[PBE] FeCoNi2Si8 (space group Cm): unit cell volume = 312.5 Å³, number of atoms in the cell = 24